Calculated properties

crystal  space group  theory  result
TiNiRhCu  F-43m  r2SCAN meta-GGA  conventional cell volume (16 atoms) 204.2 Å³; volume per atom 12.76 Å³
ZrTiSi2  Pmn21  DFT (PBE)  conventional cell volume 130.8 Å³; number of formula units Z 2
W2In2GaC  No. 38  DFT (PBEsol)  conventional cell volume (Z = 2) 205.9 Å³; volume per atom 17.16 Å³
CaMgF4  P21/c  r2SCAN meta-GGA  conventional cell volume (Z = 4) 295.9 Å³
Sr6SnO8  Fm-3m  MACE-MPA-0 (machine-learned potential)  conventional cell volume 1067 Å³; number of atoms in the cell 60
K2SnI6  P21/c  PBEsol+D3(BJ)  conventional cell volume 660.6 Å³; number of formula units Z 2
CaPtAl  No. 62  r2SCAN meta-GGA  conventional cell volume 238.8 Å³; number of atoms in the cell 12
BaEuIr2Ge6  Amm2  DFT (PBEsol)  conventional cell volume 400.0 Å³; number of formula units Z 2
Hf2WS3Te3  No. 156  r2SCAN+rVV10  conventional cell volume (9 atoms) 220.8 Å³
Co2Al2Te5  P63/mmc  r2SCAN+rVV10  conventional cell volume (Z = 2) 468.9 Å³
K7Ti4ON7  No. 26  r2SCANh  conventional cell volume 720.5 Å³; number of formula units Z 2
Zn4TeO7  No. 216  SevenNet-l3i5 (machine-learned potential)  conventional cell volume 661.4 Å³; number of formula units Z 4
Hf6Al2N  No. 225  DFT (PBEsol)  conventional cell volume 654.5 Å³; number of atoms in the cell 36
IrPtSi4  No. 141  r2SCAN meta-GGA  conventional cell volume (24 atoms) 373.7 Å³
Sc2Ni3Si5  Ibam  r2SCAN meta-GGA  conventional cell volume (40 atoms) 554.4 Å³; volume per atom 13.86 Å³
PtPdSe3S  Cm  r2SCAN+D3(BJ)  conventional cell volume (Z = 2) 259.3 Å³
Ba3CaSi2O9  P-3m1  r2SCAN meta-GGA  conventional cell volume 192.2 Å³; number of formula units Z 1; volume per atom 12.81 Å³
MgB  No. 166  r2SCAN meta-GGA  conventional cell volume (hexagonal axes, 12 atoms) 151.5 Å³; volume per atom 12.62 Å³
HfAl2F8  No. 12  SevenNet-0 (machine-learned potential)  conventional cell volume 304.0 Å³; number of atoms in the cell 22
CuGa3As2Te2  No. 115  HISS  conventional cell volume (Z = 1) 197.7 Å³
Bi2CuAlS5  Pnma  r2SCAN+rVV10  conventional cell volume (Z = 4) 786.2 Å³
Sn2As2Te5  P-3m1  optB86b-vdW  conventional cell volume 266.2 Å³; number of atoms in the cell 9
BaHSBr  No. 186  r2SCAN+rVV10  conventional cell volume 231.5 Å³; number of formula units Z 2; volume per atom 28.94 Å³
LaPd2In  No. 194  r2SCAN meta-GGA  conventional cell volume 176.9 Å³; number of formula units Z 2